Calculated properties

| compound | symmetry | system | theory | remark | result |
|---|---|---|---|---|---|
| MgZnCl4 | I41cd | - | r2SCAN meta-GGA | - | bulk modulus B 6 GPa |
| CdZnTe$_{2}$ (cadmium zinc telluride) | Cm | - | r2SCAN meta-GGA | signs depend on the cell's orientation | nonlinear optical coefficient d$_{11}$ 64.3 pm/V; nonlinear optical coefficient d$_{32}$ -53.5 pm/V; nonlinear optical coefficient d$_{13}$ -39.4 pm/V; nonlinear optical coefficient d$_{33}$ 32.7 pm/V; nonlinear optical coefficient d$_{12}$ -25.8 pm/V; nonlinear optical coefficient d$_{31}$ 25.8 pm/V |
| o-HfO$_{2}$ | Pca2$_{1}$ | Si$_{Hf}$-Sr$_{Hf}$ | HSE06 hybrid DFT | the host may rearrange around Si_Hf–Sr_Hf(0) | total magnetic moment in charge state 0 0 μ_B |
| V$_{3}$MoN$_{4}$ (vanadium molybdenum nitride) | P-6m2 | - | the RPA on formation and cohesion (on r2SCAN's orbitals) | - | RPA energy of formation ΔE$_{f}$ -0.99 eV/atom |
| Ti$_{3}$Ru$_{3}$Ir$_{2}$PtSn$_{3}$ | Imm2 | - | DFT (PBEsol) | - | volume per atom 15.5 Å³ per atom |
| FePd$_{3}$Cu intermetallic | Cmcm | - | r2SCAN meta-GGA | metallic, and in good metals electrons carry most of the heat | Pugh's ratio B/G 2.86; longitudinal speed of sound 4.98 km/s; shear wave velocity 2.43 km/s; Debye velocity 2.73 km/s; Debye temperature 339 K; κ$_{ph}$,min 0.95 W m⁻¹ K⁻¹ |
| junction between Si$_{0.125}$Ge$_{0.75}$Sn$_{0.125}$ and Si grown on Ge(001) | - | - | HSE06 with spin–orbit coupling | - | conduction band offset E$_{c}$(Si) − E$_{c}$(Si$_{0.125}$Ge$_{0.75}$Sn$_{0.125}$) -0.754 eV; valence band offset E$_{v}$(Si$_{0.125}$Ge$_{0.75}$Sn$_{0.125}$) − E$_{v}$(Si) 0.613 eV; theoretical band gap E$_{g}$ of Si$_{0.125}$Ge$_{0.75}$Sn$_{0.125}$ 0.609 eV; theoretical band gap E$_{g}$ of Si 0.469 eV |
| Sr$_{2}$OI$_{2}$ | Ibam | - | r2SCAN+rVV10 | - | size of the O NMR quadrupolar coupling C$_{Q}$ 0.602 MHz; maximum oxygen nuclear quadrupole resonance (NQR) frequency 0.163 MHz; EFG V$_{zz}$ (I) 7.55 ×10²¹ V/m²; I quadrupolar asymmetry parameter η$_{Q}$ 0.46; size of the I NMR quadrupolar coupling C$_{Q}$ 126 MHz; maximum iodine nuclear quadrupole resonance (NQR) frequency 36.3 MHz |